DFT results

Within r2SCAN, PdAs₂Se₂ (R3̄m) (spin-orbit: if heavy) is found to have a logarithmic mean energy of the phonons that couple in r2SCAN, with any correction for spin-orbit coupling of 11.5 meV, a London penetration depth without defects in r2SCAN, with any correction for spin-orbit coupling of 81 nm, a coherence length without defects in r2SCAN, with any correction for spin-orbit coupling of 346 nm, a spread of the superconducting gap over the Fermi surface in r2SCAN, with any correction for spin-orbit coupling of 42 % and a product of λ and the phonons' mean square energy in r2SCAN, with any correction for spin-orbit coupling of 124 meV².